Calculated properties

1. MnPdSi [P-62m]: PBE ρ_calc 7.43 g/cm3, energy relative to competing phases 100 meV per atom, cohesive energy per atom 4.48 eV/atom, D(EF) 0.39 per eV per atom
2. Pt2NiGe [I4/mcm]: r2SCAN ρ_calc 15.53 g/cm3, energy relative to competing phases 57 meV per atom, cohesive energy per atom 5.25 eV/atom, D(EF) 0.28 per eV per atom
3. PtZnGe [Pnma]: PBEsol ρ_calc 10.75 g/cm3, D(EF) 0.40 per eV per atom
4. K2Cu3ScO6 [R-3m]: r2SCAN ρ_calc 3.53 g/cm3, energy relative to competing phases 63 meV per atom, cohesive energy per atom 4.46 eV/atom
5. NiAs-type PtSb [P63/mmc]: PBE ρ_calc 12.25 g/cm3, energy relative to competing phases -11 meV per atom, cohesive energy per atom 4.52 eV/atom, D(EF) 0.49 per eV per atom
6. CsFeGeO4 [I-4]: r2SCAN ρ_calc 3.94 g/cm3, energy relative to competing phases 45 meV per atom, cohesive energy per atom 4.75 eV/atom
7. Ca2Pt2Sn [C2/c]: r2SCAN ρ_calc 8.66 g/cm3, cohesive energy per atom 4.78 eV/atom, D(EF) 0.50 per eV per atom
8. ordered Mg0.25Zn0.75Te [P-43m]: r2SCAN ρ_calc 5.08 g/cm3, energy relative to competing phases 15 meV per atom
9. NaDyPb2 [I4/mmm]: r2SCAN ρ_calc 8.73 g/cm3, D(EF) 0.507 per eV per atom
10. CoCl2 [P-3m1]: r2SCAN+rVV10 ρ_calc 3.52 g/cm3, energy relative to competing phases -230 meV per atom, cohesive energy per atom 3.61 eV/atom; vs experiment: CoCl2 (R-3m): cohesive energy = 3.47 eV per atom; CoCl2 (hexagonal, R-3m): density = 3.36 g/cm³ (298 K)
11. Au5Hg [C2/m]: r2SCAN ρ_calc 18.12 g/cm3, energy relative to competing phases 34 meV per atom, cohesive energy per atom 2.90 eV/atom, D(EF) 0.28 per eV per atom
12. FeSc4I4 [Ibam]: r2SCAN+rVV10 ρ_calc 4.33 g/cm3, energy relative to competing phases -38 meV per atom, cohesive energy per atom 4.03 eV/atom
13. CaLa2GeO6 [P21/c]: PBE ρ_calc 5.98 g/cm3, energy relative to competing phases 77 meV per atom, cohesive energy per atom 6.12 eV/atom
14. CsBaBr3 [Pnma], non-spin-polarized: PBE ρ_calc 3.91 g/cm3, cohesive energy per atom 3.43 eV/atom; vs experiment: CsBaBr3 (phase not stated): density = 3.8 g/cm³ (single crystal, Eu-doped)
15. K3Fe2Cl9 [Cm]: r2SCAN+U+rVV10 ρ_calc 2.64 g/cm3
16. ThIr2In [P63/mmc]: r2SCAN ρ_calc 14.72 g/cm3, energy relative to competing phases 70 meV per atom, cohesive energy per atom 6.30 eV/atom, D(EF) 0.50 per eV per atom
17. RbAg3Br4 [Pmn21]: r2SCAN ρ_calc 4.52 g/cm3, energy relative to competing phases 48 meV per atom, cohesive energy per atom 2.63 eV/atom
18. CsTaB2O6 [Pmn21]: PBE ρ_calc 4.76 g/cm3, cohesive energy per atom 6.60 eV/atom
19. LiNiSb [R-3m]: PBEsol ρ_calc 6.31 g/cm3, D(EF) 0.41 per eV per atom
20. BeCN2 [P42/mmc]: r2SCAN ρ_calc 1.44 g/cm3, cohesive energy per atom 5.78 eV/atom
21. Lu2FeGa6 [Fm-3m]: PBE ρ_calc 8.54 g/cm3, energy relative to competing phases 38 meV per atom, cohesive energy per atom 3.64 eV/atom, D(EF) 0.51 per eV per atom
22. Th3Be2Ge2C [R-3m]: r2SCAN ρ_calc 9.27 g/cm3, cohesive energy per atom 5.74 eV/atom, D(EF) 0.17 per eV per atom
23. pyrite-type NiSe2: r2SCAN ρ_calc 6.57 g/cm3, energy relative to competing phases -39 meV per atom, cohesive energy per atom 3.56 eV/atom; vs experiment: density = 6.7948 g/cm³ (300 K)
24. Ba(OH)I [P213]: r2SCAN ρ_calc 4.76 g/cm3, energy relative to competing phases -68 meV per atom, cohesive energy per atom 4.19 eV/atom